rhombohedral BaGeF6(01-12) on orthorhombic BeSiN2(010), coincidence cell 2 by r2SCAN+rVV10 with HSE06 band edges => ΔEv (film relative to the substrate) -4.33 eV, ΔEc (film relative to the substrate) -2.28 eV
Fm-3m CaO(100) on I-42d CdGeAs2(110) by r2SCAN+rVV10 with HSE06 band edges => ΔEv (film relative to the substrate) -1.82 eV, ΔEc (film relative to the substrate) 3.04 eV
P-3m1 ZrS2(0001) on P63/m Ba4Ta2O9(0001) by r2SCAN+rVV10 with HSE06 band edges => ΔEv (film relative to the substrate) -0.10 eV, ΔEc (film relative to the substrate) -4.03 eV
cubic RuSi(100) on rhombohedral Ga3PO7(11-20) by r2SCAN+rVV10 with HSE06 band edges => ΔEv (film relative to the substrate) 3.18 eV, ΔEc (film relative to the substrate) -1.59 eV
cubic ZrO2(111) on cubic C(110), coincidence cell 2 by r2SCAN+rVV10 with HSE06 band edges => ΔEv (film relative to the substrate) -1.51 eV, ΔEc (film relative to the substrate) -1.82 eV
cubic SrS(100) on tetragonal ScPO4(110) by r2SCAN+rVV10 with HSE06 band edges => ΔEv (film relative to the substrate) 3.57 eV, ΔEc (film relative to the substrate) 0.273 eV
orthorhombic Sr2PdO3(001) on orthorhombic LaOS(110) by r2SCAN+rVV10 with HSE06 band edges => ΔEv (film relative to the substrate) -0.93 eV, ΔEc (film relative to the substrate) -1.41 eV
I4mm BaSrTi2O6(110) [perovskite (100)] on P4/nmm PrOBr(001) by r2SCAN+rVV10 with HSE06 band edges (remark: 4f levels left out) => ΔEv (film relative to the substrate) 1.49 eV, ΔEc (film relative to the substrate) -0.58 eV
rhombohedral TeO3(01-12) on cubic KI(100) by r2SCAN+rVV10 with HSE06 band edges => ΔEv (film relative to the substrate) -1.47 eV, ΔEc (film relative to the substrate) -3.03 eV
cubic AlAs(110) on rhombohedral CdCN2(11-20) by r2SCAN+rVV10 with HSE06 band edges => ΔEv (film relative to the substrate) 1.28 eV, ΔEc (film relative to the substrate) -0.34 eV
trigonal Mg3Nb6O11(01-12) on hexagonal MoSe2(0001), coincidence cell 2 by r2SCAN+rVV10 with HSE06 band edges => ΔEv (film relative to the substrate) 0.249 eV, ΔEc (film relative to the substrate) 0.0288 eV
monoclinic Nb2O5(100) on orthorhombic BiGaO3(010) by r2SCAN+rVV10 with HSE06 band edges => ΔEv (film relative to the substrate) -3.28 eV, ΔEc (film relative to the substrate) -2.11 eV